DFT results

* 9R Li in R-3m: MEAM (force field) unit-cell volume (hexagonal axes, 9 atoms) 191.3 Å³
* monoclinic Rb2Li3Br5 in C2/m: r²SCAN+rVV10 unit-cell volume 561.6 Å³, number of formula units Z 2, volume per atom 28.08 Å³
* monoclinic V10Co in C2/m: r2SCAN unit-cell volume 282.8 Å³, number of formula units Z 2, volume per atom 12.85 Å³
* 14H-PbI2 in P3m1: r²SCAN+rVV10+SOC unit-cell volume (Z = 7) 884.3 Å³
* monoclinic ordered BiSbSe1.5Te1.5 in C2/m: r²SCAN+D3(BJ) unit-cell volume 617.2 Å³, number of atoms in the cell 20
* brucite H2MgO2 in P-3m1: rVV10 unit-cell volume 40.92 Å³, number of formula units Z 1, volume per atom 8.185 Å³
* tetragonal TlAlF4 in I4/mcm: PBE unit-cell volume (Z = 4) 351.8 Å³
* monoclinic Ni4SiPd3 in Pm: PET-OMat-S (machine-learned potential) unit-cell volume (Z = 1) 101.0 Å³
* rhombohedral Sr2Au6Zn3 in R-3c: r2SCAN unit-cell volume (hexagonal axes, Z = 6) 1352 Å³
* trigonal LuCuCo2O4 in P-3m1: r²SCAN+U unit-cell volume (8 atoms) 104.8 Å³
* rhombohedral Mg2Cd3S4Se in R3m: r2SCAN unit-cell volume (hexagonal axes) 748.7 Å³, number of formula units Z 3
* cubic TaW in Fd-3m: r²SCAN+SOC unit-cell volume 268.2 Å³, number of atoms in the cell 16
* NaMoClF3 in Cc: r2SCAN unit-cell volume 365.3 Å³, number of formula units Z 4
* Ga3AlP2N2 in Cmm2: PBEsol unit-cell volume (16 atoms) 243.6 Å³
* Na2PtI6 in Fm-3m: r2SCAN unit-cell volume (Z = 4) 1386 Å³
* rhombohedral ordered CdAl1.5In0.5O4 in R-3m: HSE06 unit-cell volume (hexagonal axes) 470.6 Å³, number of atoms in the cell 42, volume per atom 11.21 Å³
* PdPt3Ge2Si2 in Cc: PBE unit-cell volume 514.0 Å³, number of formula units Z 4, volume per atom 16.06 Å³
* hexagonal WPBr in P-6m2: PBE+D3(BJ) unit-cell volume 106.7 Å³, number of atoms in the cell 6, volume per atom 17.78 Å³
* SrAl2SnO6 in P4/mmm: PBE unit-cell volume (Z = 1) 106.2 Å³
* orthorhombic CdSiPAs in I212121: PET-OMat-S+D3(BJ) (machine-learned potential) unit-cell volume 356.6 Å³, number of formula units Z 4, volume per atom 22.29 Å³
* rhombohedral V3Cr3Ge2 in R32: PBEsol unit-cell volume (hexagonal axes, Z = 3) 293.1 Å³, volume per atom 12.21 Å³
* tetragonal AgGaO2 in P4/mmm: PBE+D3(BJ) (remark: doubtful) unit-cell volume 51.58 Å³, number of atoms in the cell 4
* Sr3IrC3P2N in Pm: r²SCAN+rVV10 unit-cell volume 423.4 Å³, number of atoms in the cell 20
* orthorhombic Na2FeSiS4 in I222: r2SCAN unit-cell volume 429.8 Å³, number of formula units Z 2
* SrAu2Sn2 in P4/nmm: PET-OMat-S (machine-learned potential) unit-cell volume (10 atoms) 260.2 Å³
* orthorhombic MnCuAl in Imma: r2SCAN unit-cell volume (12 atoms) 166.2 Å³
* cubic Sr2PtInO6 in Fm-3m: r2SCAN unit-cell volume (Z = 4) 530.8 Å³, volume per atom 13.27 Å³
* Zn2CrO4 in C2/c: MACE-MPA-0 (machine-learned potential) unit-cell volume 416.4 Å³, number of atoms in the cell 28
* tetragonal HfZrN2O in I4mm: HSE06 unit-cell volume (Z = 2) 174.6 Å³
* hexagonal WMoSe4 in P-6m2: rVV10 unit-cell volume 128.1 Å³, number of formula units Z 1
* monoclinic ordered Ti0.5Zr0.5O2 in C2/m: PBEsol unit-cell volume (24 atoms) 317.5 Å³
* triclinic CrNbF6 in P-1: r²SCAN+U unit-cell volume 115.6 Å³, number of formula units Z 1